Simulation summary

Zr4Sb2AsP (P-3m1) / PBEsol + SOC / electrical resistivity at 300 K 37.0 μΩ cm
MoV (Cmm2), lattice fixed to that of NbMo / PBEsol / electrical resistivity at 300 K 17.7 μΩ cm
Ni3Ti-type Pd3Zr / r2SCAN / electrical resistivity at 300 K 15.0 μΩ cm
Fe4TmB (P6/mmm) / PBEsol / electrical resistivity at 300 K 32.0 μΩ cm
BaCu2Si (Pmmn) / PBEsol / electrical resistivity at 300 K 34.6 μΩ cm
Ni4Co5 (I4/mmm) / PBEsol / electrical resistivity at 300 K 2.1 μΩ cm
RhRu5MoW (Amm2) / PBEsol / electrical resistivity at 300 K 17.0 μΩ cm
Nb2ZrC3 (I4/mmm) / r2SCAN / electrical resistivity at 300 K 31.1 μΩ cm
AlMo2TiC2 MAX phase / PBEsol / electrical resistivity at 300 K 44.4 μΩ cm
B2 NiSi (Pm-3m) / r2SCAN / electrical resistivity at 300 K 19.0 μΩ cm [experiment: NiSi (Pnma): resistivity 14 μΩ cm]
Ag3NbMg2 (P4/mmm), lattice fixed to that of Mg2NbPd3 / PBEsol / electrical resistivity at 300 K 8.3 μΩ cm
Ti7Ga2O6 (C2/m) / r2SCAN / electrical resistivity at 300 K 110.0 μΩ cm
Rh4YSi2 (Pnma) / PBEsol / electrical resistivity at 300 K 63.0 μΩ cm
BaLiGe2 (Pnma) / r2SCAN / electrical resistivity at 300 K 35.0 μΩ cm
GaTi6Si (Pm-3) / r2SCAN (remark: doubtful) / electrical resistivity at 300 K 119.6 μΩ cm
Nb2WTaC4 (Pmm2) / r2SCAN / electrical resistivity at 300 K 73.0 μΩ cm